First-principles data

Calculations on calcium peroxide in Pna2₁ with CAM-B3LYP yield a computed bandgap energy of 9.3 eV.
Calculations on Tl3Zn2PdF9 in P-3m1 with r2SCAN meta-GGA yield an atomic volume of 15 Å³ per atom.